compound & symmetry & case & functional & remark & result \\
\hline
AlNiMg$_{14}$O$_{16}$ & Pmmm, no. 47 & - & hybrid DFT (HSE06) & - & largest magnitude of the magnetisation integrated over one Ni-centred atomic sphere 0.93 μB \\
SnNiY & Pnma, no. 62 & - & DFT (r2SCAN) & - & D(E$_F$) with spin-orbit interaction 0.52 per eV per atom \\
PtNi$_4$Ca$_2$Ge$_3$ & P$\bar{4}$m2, no. 115 & - & DFT (r2SCAN) & metallic, and in good metals electrons carry most of the heat & K/G 3.55; longitudinal sound velocity v$_L$ 4.63 km s⁻¹; transverse sound velocity 2.10 km s⁻¹; average sound velocity 2.36 km s⁻¹; Debye temperature θ$_D$ 278 K; minimum lattice thermal conductivity κ$_{min}$ 0.77 W/m·K \\
MoN (molybdenum mononitride) & P6$_3$/mmc, no. 194 & [0001] axis strained uniaxially by +1% & HSE12s & without LO-TO splitting & highest phonon wavenumber at q = 0 (without LO–TO splitting) 650 cm-1 \\
TcBa$_3$LiO$_6$ & C2/c, no. 15 & - & DFT (r2SCAN) & - & θ$_{CW}$ 30 K \\
FeBa$_2$As$_2$O$_6$ & C2/m, no. 12 & - & r2SCAN+U & - & conduction-band effective mass 1.30 mₑ \\
CdHgS2 & P-4m2 & - & hybrid DFT (HSE06) & - & softest optical mode frequency at q = 0 (negative if unstable) 27.80 cm-1 \\
ThAu2In & - & (110) film, about 12 Å thick, with Ag for the outermost Au & DFT-PBEsol & - & avg. NN distance r$_{NN}$ 2.979 Å; vertical height h between the lowest and highest atoms 10.48 Å; d$_{NN}$ between a substituted site and the rest of the film 2.943 Å \\